First-principles data

r2SCAN+rVV10, from the Fermi surface gives PoPtTe (space group P3̄m1) a mean free-carrier plasma frequency ω_pl of 4.50 eV.